Simulation summary

- YNbRh2Sb2 (Pmn21): r²SCAN αe 0.361, Eb (electron polaron) 9.9 meV, electron polaron effective mass 0.85 m_e, Fröhlich coupling constant α for holes 0.351, hole polaron stabilization energy 9.5 meV, effective mass of the hole polaron 0.71 m_e
- BaGa2Se2S2 (Cccm): r2SCAN+rVV10 and r2SCAN αe 1.25, Eb (electron polaron) 34 meV, electron polaron effective mass 0.52 m_e, Fröhlich coupling constant α for holes 1.95, hole polaron stabilization energy 55 meV, effective mass of the hole polaron 1.4 m_e
- Bi3W2SbO12 (P1): r²SCAN αe 3.53, Eb (electron polaron) 192 meV, Fröhlich coupling constant α for holes 5.77, averaged LO-phonon energy ELO 51 meV
- ZrP2Se6 (R3): r2SCAN+rVV10 and r2SCAN αe 0.849, Eb (electron polaron) 26 meV, averaged LO-phonon energy ELO 31 meV
- HgF2 (Fm-3m): r²SCAN αe 2.02, Eb (electron polaron) 87 meV, electron polaron effective mass 0.46 m_e, Fröhlich coupling constant α for holes 6.60, averaged LO-phonon energy ELO 42 meV
- BiGaO3 (Pmc21): r²SCAN αe 1.88, Eb (electron polaron) 99 meV, electron polaron effective mass 0.63 m_e, Fröhlich coupling constant α for holes 3.02, hole polaron stabilization energy 162 meV, effective mass of the hole polaron 2.2 m_e
- zinc tetracyanonickelate (ZnNi(CN)4) (P4_2/mcm): r²SCAN αe 2.49, Eb (electron polaron) 95 meV, electron polaron effective mass 3.6 m_e, averaged LO-phonon energy ELO 37 meV
- AgAlGeO4 (I-4): r²SCAN αe 1.98, Eb (electron polaron) 105 meV, electron polaron effective mass 0.59 m_e, Fröhlich coupling constant α for holes 6.99, averaged LO-phonon energy ELO 52 meV
- κ-aluminum fluoride: r²SCAN αe 3.22, Eb (electron polaron) 268 meV, electron polaron effective mass 1.1 m_e, averaged LO-phonon energy ELO 79 meV
- Na2MgGeO4 (Pc): r²SCAN αe 1.90, Eb (electron polaron) 128 meV, electron polaron effective mass 0.59 m_e, Fröhlich coupling constant α for holes 7.54, averaged LO-phonon energy ELO 66 meV
- Mg2GaSbO6 (R3): r²SCAN αe 1.47, Eb (electron polaron) 118 meV, electron polaron effective mass 0.47 m_e, averaged LO-phonon energy ELO 78 meV
- Te2SO7 (Pmn2_1): r2SCAN+rVV10 and r2SCAN αe 3.02, Eb (electron polaron) 162 meV, electron polaron effective mass 1.6 m_e, Fröhlich coupling constant α for holes 4.86, hole polaron stabilization energy 272 meV, effective mass of the hole polaron 9.6 m_e